First-principles data

wurtzite aluminium nitride [P6_3mc], Ca–Zr complex (Ca_{Al}–Zr_{Al}) / HSE06 (remark: shallow levels aren't counted) / maximum stable defect charge q 2 e / lowest stable charge state -1 e
monoclinic ZrO2 [P21/c], Sr on Zr's site next to Ti on Zr's site / HSE06 (remark: the host may rearrange around Sr_Zr–Ti_Zr(0); shallow levels aren't counted) / maximum stable defect charge q 0 e
monoclinic hafnium(IV) oxide, S–S complex (S_{O}–S_{O}) / HSE06 (remark: the host may rearrange around S_O–S_O(+8); S_O–S_O(+8) may not be converged; a level of S_O–S_O may be missing; shallow levels aren't counted) / maximum stable defect charge q 8 e
4H-carborundum [P6_3mc], As–Be complex (As_{Si}–Be_{Si}) / HSE06 (remark: shallow levels aren't counted) / maximum stable defect charge q 0 e / lowest stable charge state -1 e
MgO [Fm-3m], Ga on Mg's site next to Li on Mg's site / HSE06 (remark: shallow levels aren't counted) / maximum stable defect charge q 1 e / lowest stable charge state -2 e
hexagonal gallium mononitride, As–C complex (As_{N}–C_{N}) / HSE06 (remark: shallow levels aren't counted) / maximum stable defect charge q 3 e / lowest stable charge state -1 e